First-principles data

When MoWSSe₃ (P3m1, No. 156) is calculated with GFN1-xTB (tight binding), the conventional cell volume (6 atoms) is 112.6 Å³ and the volume per atom is 18.76 Å³.
We ran DFT (r2SCAN) on Hf₆Pd₇Al₁₆ (Fm3̄m, No. 225) and found that its conventional cell volume (Z = 4) is 1866 Å³ and its volume per atom is 16.09 Å³.